First-principles data

Compound, Space group, Method, Remark, Result
Mo₂WTe₂Se₄, P3m1, r²SCAN + spin-orbit coupling, "The undoped crystal's own electrons and holes change the coefficient by 10 μV/K or more up to 10¹⁹ per cm³ at 600 K and up to 10²⁰ at 900 K, and the second set's often at heavier doping and lower temperature too. Those values, of which some even have their sign reversed, hang on the gap, and on giving electrons and holes the same relaxation time. r2SCAN usually makes a gap too narrow. HSE06 gives these bands a gap of 0.69 eV", electrical conductivity per relaxation time σ/τ of the undoped material at 300 K 6.8e-05 ×10¹⁸ per Ω m s; electrical conductivity per relaxation time σ/τ of the undoped material at 600 K 0.037 ×10¹⁸ per Ω m s; electrical conductivity per relaxation time σ/τ of the undoped material at 900 K 0.35 ×10¹⁸ per Ω m s
Sc2CuGa3, Pmm2, DFT-r2SCAN, -, intraband plasma frequency 4.52 eV; root-mean-square Fermi velocity 4.69 ×10⁵ m/s; ρλ 12.7 ×10⁻¹⁶ Ω m²; lowest free-carrier plasma energy 3.96 eV; maximum plasma frequency 5.45 eV; product of bulk resistivity and mean free path (ρ0λ) along the optimal axis 9.07 ×10⁻¹⁶ Ω m²